Q: What does DFT (r2SCAN) give for tetragonal C2 Co1 La1 Mn1 in I-4m2?
A: The interband ε2 (0.5 eV) is 62, the interband ε2 (0.75 eV) is 43, the interband ε2 (1 eV) is 24, the interband ε2 (1.25 eV) is 30, the interband ε2 (1.5 eV) is 20 and the interband ε2 (2 eV) is 17.

Q: What does r²SCAN+rVV10 with HSE06 band edges give for SrS(100)/PbS(100)?
A: The valence offset (film less substrate) is -1.70 eV.

Q: What does DFT (r2SCAN) give for tetragonal PZT 50/50 (Pb2ZrTiO6) in P4mm?
A: The largest longitudinal e is 6.12 C/m², the size of hydrostatic d is 29.9 pC/N, the largest longitudinal g is 154 mV m/N, the largest thickness coupling k2 is 37.1 % and the largest shear thickness coupling k2 is 47.9 %.

Q: What does DFT (r2SCAN) give for a (112)-oriented monoclinic thallium gallium diselenide surface (remark: perhaps lowered by a distortion)?
A: The surface energy is 0.25 J/m2.